formula  symmetry  system  theory  remark  result
In₂AlP₃  P3̄m1  biaxially strained by -2% in the (0001) plane  r2SCAN+rVV10  -  mean atomic volume 18.6 Å3/atom
CaIn₂Sb₂  P6₃/mmc  -  r2SCAN+rVV10  -  calculated E_gap 0.00 eV
Sr2YAlTe5  Cmc21  Sr vacancy, site 4a at 0 0.12 0  DD-RSH-CAM  further charges may be stable  transition level (0/2+) above E_v 0.34 eV; transition level (0/2+) below E_c 1.67 eV; transition level (2-/0) above E_v 0.62 eV; transition level (2-/0) below E_c 1.38 eV
cubic CaTe(100) grown on zinc-blende ZnTe(110)  -  -  r2SCAN+rVV10 with HSE06 band edges  -  E_v(film) - E_v(substrate) -0.01 eV; E_c(film) - E_c(substrate) -0.02 eV
FeRh₄Zn₂Ga  P4/mmm  -  r2SCAN  -  product of resistivity and electron mean free path along the least favourable axis 14.1 ×10⁻¹⁶ Ω m²; spin polarization of the current 26 %
BaFe2S4  I422  -  r2SCAN  -  largest site-resolved magnetic moment 3.30 μB; magnetisation μ_0M 0.00 T
a-Al₂O₃-HfO₂ (molar ratio 90.5:9.5)  -  -  r2SCAN with HSE06's shift  a learned potential made the glass  calculated Tauc bandgap E_g 5.806 eV; refractive index at 633 nm 1.701
Pd₃Se₂(101̄1) surface  R32  -  r2SCAN  -  E_vac − E_F 4.87 eV
chalcopyrite lithium gallium telluride  -  -  r2SCAN+rVV10  -  hydrogenic donor ionization energy E_D 118.4 meV; effective donor Bohr radius a_D 6.7 Å; static dielectric constant for point-charge screening 9.0
Cs₂ReO₃Cl₃(001) surface  Pnma  outermost layer CsOCl₂, subsurface Cs, from the bulk band edges  HSE06  -  surface IP 6.74 eV
HgCd₂S₃  Cc  at 300 kelvin  r2SCAN+rVV10  -  cubic anharmonic force as a percentage of the harmonic force at classical thermal displacements 25; percentage contribution of four-phonon processes to the scattering of heat-carrying phonons 31
Co₆₈P₁₉W₁₃ metallic glass  -  -  r2SCAN  a learned potential made the glass  material density 10.1 g cm⁻³
Li₈PuS₆  R3̄  -  r2SCAN  -  VB effective density of states at room temperature 3.5e+19 cm⁻³; energy offset ΔE to the next same-spin valence band 0.19 eV; ΔE to VB top of opposite spin 0.60 eV
Na₄TlF₅  C2/m  -  r2SCAN  -  calculated E_gap 3.47 eV
LaRuGeSi₂  I4mm  -  r2SCAN  -  Ru quadrupolar coupling magnitude 19.3 MHz; highest Ru NQR frequency 5.78 MHz; electric field gradient V_zz at Ge -8.28 ×10²¹ V/m²; quadrupole asymmetry parameter for germanium 0.00; Ge quadrupolar coupling magnitude 39.2 MHz; highest Ge NQR frequency 6.54 MHz
ordered GeSe₀.₈S₀.₂  C2/m  valence-band holes  HSE06 with spin–orbit coupling  -  Seebeck coefficient (1e+18 cm⁻³ doping, 900 K) 76 μV/K; Seebeck coefficient (1e+19 cm⁻³ doping, 900 K) 151 μV/K; Seebeck coefficient (1e+20 cm⁻³ doping, 900 K) 133 μV/K